[r2SCAN, against HSE06's band edges] copper tantalum sulfide CuTaS3 [No. 62], P-for-S substitution: position of the defect's donor level below E_CBM = 1.15 eV, height of the impurity acceptor level above the valence-band edge = 0.15 eV, depth ΔE of the deepest defect level from the closer of E_c and E_v = 0.15 eV
[r2SCAN, against HSE06's band edges] rubidium lead uranium oxide Rb4PbU3O12 [No. 229], N-for-O substitution: position of the defect's donor level below E_CBM = 2.13 eV, dopant acceptor level above the VBM = 1.36 eV, depth ΔE of the deepest defect level from the closer of E_c and E_v = 1.36 eV
[r2SCAN+rVV10, against HSE06's band edges] lead iodide PbI2 [No. 58], H at an interstitial site: position of the defect's donor level below E_CBM = 1.14 eV, acceptor level of interstitial hydrogen above the valence-band maximum = 1.51 eV, depth ΔE of the deepest defect level from the closer of E_c and E_v = 1.14 eV
[r2SCAN+rVV10, against HSE06's band edges] cesium iridium bromide Cs3Ir2Br9 [No. 164], H at an interstitial site: position of the defect's donor level below E_CBM = 1.14 eV, acceptor level of interstitial hydrogen above the valence-band maximum = 1.12 eV, depth ΔE of the deepest defect level from the closer of E_c and E_v = 0.69 eV